First-principles data

BiInWO6 (P-31c) was studied in r2SCAN meta-GGA, where its shear modulus equals 58.6 GPa, its Young's modulus equals 154 GPa, its Poisson ratio equals 0.31, its density equals 8.16 g/cm³, its hydrostatic bulk modulus equals 128 GPa and its universal anisotropy index equals 0.68.

AlLa3O6 (Cmc21, #36) (evaluated at temperature T = 600 K) was studied in r2SCAN meta-GGA, where its median free path (heat carriers) equals 17 nm, its median speed (heat carriers) equals 2.7 km/s and its median lifetime (heat carriers) equals 4.6 ps.

TiTaC (Cm, #8) was studied in DFT (PBEsol), where its density of states within about 0.2 eV of the Fermi level equals 0.773 states/eV per atom, its shear modulus (Hill average) equals 101.4 GPa, its Young's modulus (Hill average) equals 265.4 GPa, its Poisson's ratio (Hill average) equals 0.309, its longitudinal speed of sound in a polycrystal equals 6.020 km/s and its transverse speed of sound in a polycrystal equals 3.164 km/s.

Within r²SCAN+rVV10 shifted to the HSE06 gap, C18H16CuNa2O16 (P-1, #2) is found to have a refractive index at long wavelengths of 1.72, an electronic permittivity of 2.95, a refractive index at 589 nm of 1.75, a birefringence at long wavelengths of 0.289, a birefringence at 589 nm of 0.327 and a Abbe number of 27.

Within r²SCAN+rVV10, Sn2GeSiO8 (C2/m, #12) is found to have a formation energy of -2.13 eV per atom.

Sr3BO3As (P63/mmc, #194) was studied in r²SCAN+rVV10, where its volume equals 19.4 Å³ per atom.

Within DFT (PBEsol), Ba2Cs2AsSb (P4mm, #99) (under an applied pressure of 1 GPa) is found to have a volume of 43.8 Å³ per atom.

Within r2SCAN meta-GGA, TaAgTeO6 (P-31c, #163) (evaluated at temperature T = 300 K) is found to have a lattice thermal conductivity (a) of 3.0 W/(m K), a lattice thermal conductivity (b) of 3.0 W/(m K) and a lattice thermal conductivity (c) of 0.77 W/(m K).

Within r²SCAN+rVV10 with HSE06 band edges, a Va_V center in VNbCu6Te8 (P-42m, #111) (remark: further charges may be stable) is found to have a transition level above valence band (0/-1) of 0.67 eV, a transition level below conduction band (0/-1) of 0.68 eV, a transition level above valence band (-1/-2) of 1.00 eV and a transition level below conduction band (-1/-2) of 0.35 eV.

Within HSE06 hybrid DFT, YbNb3O6 (P6322) is found to have a computed least direct gap of 0.21 eV.

Within r2SCAN meta-GGA, Zn5Ni6Si (Immm, #71) is found to have a nearest neighbours (Ni–Si) of 2.36 Å and a nearest neighbours (Ni–Zn) of 2.44 Å.

Cu2SbAs (Amm2) was studied in HSE06 hybrid DFT, where its computed band gap with spin-orbit coupling equals 0.00 eV.